First-principles data

TiTaGe (Fmmm, orthorhombic) by PBEsol => density of states within about 0.2 eV of the Fermi level 0.624 states/eV per atom, shear modulus (Hill average) 112.1 GPa, Young's modulus (Hill average) 277.8 GPa, Drude plasma energy (mean over directions) 3.713 eV, resistivity times mean free path, ρλ (mean over directions) 13.59 10⁻¹⁶ Ω m², Poisson's ratio (Hill average) 0.239